* Mg2SrH6 in P4/mmm: HSE06 computed band gap 3.76 eV
* half-Heusler BiPtLu: r2SCAN+rVV10 volume 23.9 Å³/atom
* NpScRb2O6 in Fm-3m: r2SCAN (remark: without LO-TO splitting) top optical phonon 758 cm-1
* Na3As-type Na3P: r2SCAN energy of formation -0.48 eV/atom; vs measured: formation enthalpy -32 kcal/mol (Na3As type)